Computed values

formula & space group & system & theory & H$_2$O adsorption energy at a metal or metalloid cation site [eV] & NH$_3$ adsorption energy at a metal or metalloid cation site [eV] & adsorption energy difference (H$_2$O minus NH$_3$) at a metal or metalloid cation site [eV] \\
\hline
MgZrO3 & R-3 & (0001) surface, on: cation & r2SCAN & -0.97 & -1.05 & 0.08 \\